Crystal; Symmetry; Method; Energy above hull [meV/atom]; Cohesive energy [eV/atom]; States at Fermi level [per eV per atom]; Unenhanced Sommerfeld coefficient [mJ/(mol K²)]; Density [g/cm³]; Formation energy with spin-orbit coupling [eV/atom]
Sr4YTe5; I4/m; r2SCAN+rVV10; 40; 4.37; 0.30; 7.0; 5.13; -1.899